Simulation summary

compound	symmetry	theory	result
Pd3Au2Sn3	R-3m	PBEsol	cell volume V (hexagonal axes) 437.1 Å³; number of atoms in the cell 24
Al$_{2}$Si$_{2}$O$_{5}$(OH)$_{4}$	P1, #1	r²SCAN+D4	cell volume V 162.4 Å³; number of atoms in the cell 17
Mg$_{2}$AgInS$_{4}$	I$\bar{4}$2m, #121	r²SCAN+D4	cell volume V 373.5 Å³; number of formula units Z 2
ArNiF$_{4}$	P$\bar{1}$, #2	r²SCAN+rVV10	cell volume V (12 atoms) 182.3 Å³
MgCd$_{2}$Zn$_{3}$Se$_{6}$	Pmm2, #25	r²SCAN	cell volume V 302.9 Å³; number of atoms in the cell 12
Pd$_{2}$TaS$_{4}$	P4/mmm, #123	rev-vdW-DF2	cell volume V 138.7 Å³; number of atoms in the cell 7
Cd2MgSbBi	Cmc21	MACE-MPA-0 (machine-learned potential)	cell volume V (Z = 4) 534.5 Å³
LiSiB	P6$_{3}$mc, #186	r²SCAN	cell volume V 62.04 Å³; number of atoms in the cell 6
KRuS$_{3}$	R$\bar{3}$m, #166	PBEsol	cell volume V (hexagonal axes) 664.0 Å³; number of formula units Z 6
AlSiCN	P3m1, #156	r²SCAN	cell volume V 41.56 Å³; number of atoms in the cell 4
Cs2Be17NiHf18Te18	C2	r²SCAN+rVV10	cell volume V 2782 Å³; number of formula units Z 2
Au$_{5}$Ag$_{4}$	I4/mmm, #139	EAM (force field)	cell volume V 302.5 Å³; number of atoms in the cell 18
Cs$_{6}$BiSbS$_{6}$	R3m, #160	r²SCAN	cell volume V (hexagonal axes) 1623 Å³; number of formula units Z 3
K$_{2}$Cd$_{2}$OSe$_{2}$	C2/m, #12	sX-LDA	cell volume V (14 atoms) 335.8 Å³
La$_{2}$GeSiO$_{7}$	Cm, #8	MACE-MPA-0 (machine-learned potential)	cell volume V 342.4 Å³; number of atoms in the cell 22; volume per atom 15.56 Å³
MgTi$_{2}$O$_{4}$	Fd$\bar{3}$m, #227	PBEsol	cell volume V (56 atoms) 599.2 Å³; volume per atom 10.70 Å³
RhAl$_{2}$	Fm$\bar{3}$m, #225	PBE	cell volume V (Z = 4) 202.2 Å³
MgS2O7	P-1	r²SCAN	cell volume V (Z = 2) 270.2 Å³; volume per atom 13.51 Å³
Hg$_{3}$Se$_{2}$Br$_{2}$	C2/m, #12	rev-vdW-DF2	cell volume V (Z = 8) 1648 Å³
HfAgCu4	F-43m	r²SCAN+SOC	cell volume V (Z = 4) 328.6 Å³
FeB-type zirconium monogermanide	-	PBEsol	cell volume V (8 atoms) 146.6 Å³
MgSiAsP	I2$_{1}$2$_{1}$2$_{1}$, #24	r²SCAN	cell volume V 353.3 Å³; number of atoms in the cell 16
Pt$_{7}$Ni	Fm$\bar{3}$m, #225	EAM (force field)	cell volume V 463.0 Å³; number of atoms in the cell 32; volume per atom 14.47 Å³
Au$_{3}$In	Pm$\bar{3}$m, #221	LDA	cell volume V 70.12 Å³; number of atoms in the cell 4